First-principles data

GFN1-xTB (tight binding) predicts that Al4AsP3 (space group Pm) has a conventional cell volume of 182.5 Å³ and a number of atoms in the cell of 8.

r2SCAN+rVV10 predicts that BaAl2Te2Se2 (space group Cccm) has a conventional cell volume (28 atoms) of 900.2 Å³.

r²SCAN predicts that NbWCo2 (space group P-1) has a conventional cell volume (80 atoms) of 1128 Å³ and a volume per atom of 14.10 Å³.

r2SCAN+rVV10 predicts that C₂₄H₂₂Mn₃N₂₈ (space group C2, no. 5) has a conventional cell volume of 1714 Å³ and a number of formula units Z of 2.

r²SCAN gives Mo1 Ta8 (space group I4/mmm, no. 139) a conventional cell volume of 319.2 Å³, a number of atoms in the cell of 18 and a volume per atom of 17.73 Å³.

r²SCAN gives Gd1 Ni4 Si1 (space group Cmmm, no. 65) a conventional cell volume (Z = 2) of 161.2 Å³.

r²SCAN gives O8 Sn3 Ti1 (space group Immm, no. 71) a conventional cell volume of 280.3 Å³ and a number of atoms in the cell of 24.

r2SCAN+rVV10 gives ordered In₀.₂Ga₀.₈As₀.₄Sb₀.₆ (space group I4̄m2, no. 119) a conventional cell volume of 542.8 Å³ and a number of atoms in the cell of 20.

r²SCAN predicts that In2GaAs2Sb (space group Imm2) has a conventional cell volume of 342.6 Å³ and a number of formula units Z of 2.

r2SCAN+rVV10 predicts that Re1 S4 W1 (space group Pmmn, no. 59) has a conventional cell volume (Z = 2) of 215.0 Å³.

LDA gives ordered Hf₀.₅Zr₀.₅O₂ (space group P2₁/c, no. 14) a conventional cell volume (12 atoms) of 147.7 Å³.

PET-OMAD-S+D3(BJ) (machine-learned potential) gives tin nitride (Sn₃N₄) (space group I4̄3d, no. 220) a conventional cell volume of 399.7 Å³ and a number of formula units Z of 4.

r²SCAN gives BaTiP2 (space group Cmcm) a conventional cell volume (16 atoms) of 391.2 Å³.

r²SCAN predicts that Sn2SiGeTe8 (space group Pmmm) has a conventional cell volume of 393.0 Å³ and a number of formula units Z of 1.

PET-MAD-S 1.6 (machine-learned potential) gives Mo1 N2 W1 (space group P6₃/mmc, no. 194) a conventional cell volume of 80.16 Å³ and a number of formula units Z of 2.

MS-PBEl predicts that Ca2Cu2AsSb (space group P-6m2) has a conventional cell volume of 132.3 Å³ and a number of formula units Z of 1.